Calculated properties

At the r2SCAN level, TlRbI$_{2}$Br$_{2}$ in #52 shows a clamped-ion permittivity ε$_{∞}$ computed with the r2SCAN functional of 3.06.
At the r2SCAN level, orthorhombic lanthanum dititanate in #36 shows a clamped-ion permittivity ε$_{∞}$ computed with the r2SCAN functional of 5.16.
At the r2SCAN level, In$_{2}$Sr$_{3}$P$_{4}$ in #58 shows a clamped-ion permittivity ε$_{∞}$ computed with the r2SCAN functional of 8.38.
At the r2SCAN level, tetragonal lanthanum orthovanadate in #141 shows a clamped-ion permittivity ε$_{∞}$ computed with the r2SCAN functional of 3.91.
At the r2SCAN level, ordered Mg$_{0.25}$Hg$_{0.75}$Te in #215 shows a clamped-ion permittivity ε$_{∞}$ computed with the r2SCAN functional of 10.70.
At the r2SCAN level, γ-germanium(IV) nitride shows a clamped-ion permittivity ε$_{∞}$ computed with the r2SCAN functional of 6.31.
According to r2SCAN, Ca$_{4}$Li$_{4}$Sb$_{3}$As in #31 has a clamped-ion permittivity ε$_{∞}$ computed with the r2SCAN functional of 8.79.
According to r2SCAN, CdCu$_{2}$SiSe$_{3}$S in #8 has a clamped-ion permittivity ε$_{∞}$ computed with the r2SCAN functional of 7.97.